Task: estimate the Boltzmann equation in r2SCAN result for Mg2SnGeN4 (space group No. 121).
Answer: κph anisotropy ratio (max/min, 300 K, r2SCAN-BTE) 1.33, r2SCAN BTE phonon thermal conductivity κph in the direction of poorest heat conduction at 300 K 45.83 W m⁻¹ K⁻¹, mean relative phonon linewidth at 300 K (r2SCAN) 0.4 % and average lattice thermal conductivity at 300 K from the Boltzmann transport equation with r2SCAN 55.97 W m⁻¹ K⁻¹

Task: estimate the Boltzmann equation in r2SCAN+rVV10 result for CuHg2InSe4 (space group No. 8) (remark: without scattering by electrons).
Answer: κph anisotropy ratio (max/min, 300 K, r2SCAN-BTE) 1.73, r2SCAN BTE phonon thermal conductivity κph in the direction of poorest heat conduction at 300 K 0.46 W m⁻¹ K⁻¹, average lattice thermal conductivity at 300 K from the Boltzmann transport equation with r2SCAN 0.62 W m⁻¹ K⁻¹ and average κ_lat (r2SCAN+vdW, 300 K, grain size 20 nm) 0.473 W m⁻¹ K⁻¹